LaCuSn in P6_3/mmc, #194 by r²SCAN with spin–orbit coupling (remark: The undoped crystal's own electrons and holes change the coefficient by 10 μV/K or more up to 10²⁰ per cm³ at 300 K, up to 10²¹ at 600 K and up to 10²¹ at 900 K, and the second set's often at heavier doping and lower temperature too. Those values, of which some even have their sign reversed, hang on the overlap, and on giving electrons and holes the same relaxation time. r2SCAN can close a real gap. HSE06 gives these bands no gap) => undoped conductivity σ along lattice vector a divided by scattering time τ at room temperature 100 ×10¹⁸ per Ω m s, undoped conductivity σ along lattice vector a divided by scattering time τ at 600 K 100 ×10¹⁸ per Ω m s, undoped conductivity σ along lattice vector a divided by scattering time τ at 900 K 100 ×10¹⁸ per Ω m s, undoped conductivity σ along lattice vector c divided by scattering time τ at room temperature 27 ×10¹⁸ per Ω m s, undoped conductivity σ along lattice vector c divided by scattering time τ at 600 K 29 ×10¹⁸ per Ω m s, undoped conductivity σ along lattice vector c divided by scattering time τ at 900 K 35 ×10¹⁸ per Ω m s
titanium disulfide (TiS2) in R-3m, #166 by HSE06 with spin–orbit coupling => undoped conductivity σ along lattice vector a divided by scattering time τ at room temperature 4.5e-05 ×10¹⁸ per Ω m s, undoped conductivity σ along lattice vector a divided by scattering time τ at 600 K 0.050 ×10¹⁸ per Ω m s, undoped conductivity σ along lattice vector a divided by scattering time τ at 900 K 0.68 ×10¹⁸ per Ω m s, undoped conductivity σ along lattice vector c divided by scattering time τ at room temperature 4.3e-06 ×10¹⁸ per Ω m s, undoped conductivity σ along lattice vector c divided by scattering time τ at 600 K 0.0039 ×10¹⁸ per Ω m s, undoped conductivity σ along lattice vector c divided by scattering time τ at 900 K 0.048 ×10¹⁸ per Ω m s